r²SCAN gives Sc3IrIn3Si2 in P-62m a compression modulus of 104 GPa.